{"compound": "Sn3GeS4", "space_group": "R3", "method": "r2SCANh", "net magnetic moment [μB/formula unit]": 0.00}
{"compound": "Zr2Mn2YLi2N6H", "space_group": "Cm", "method": "r²SCAN", "total spin moment per formula unit [μB]": 0.00}
{"compound": "CoNaPO4", "space_group": "P2_1/c", "method": "r2SCAN+U", "net moment per formula unit [μB]": 0.00}
{"compound": "GeCrTe3", "space_group": "R-3", "method": "LDA", "magnetic moment [μB per formula unit]": 3.0}
{"compound": "Os2PuGe2", "space_group": "I4/mmm", "method": "mBEEF", "remark": "another spin order may be lower", "magnetic moment per formula unit [μB]": 5.26}
{"compound": "Zn4TiZr", "space_group": "F-43m", "method": "HSE12s", "net magnetisation [μB per formula unit]": 2.68}
{"compound": "PuTh3O8", "space_group": "R-3m", "method": "r²SCAN", "magnetic moment per formula unit [μB]": 4.00}
{"compound": "AgNiS2O8", "space_group": "P-1", "method": "r²SCAN", "net magnetisation [μB per formula unit]": 1.00}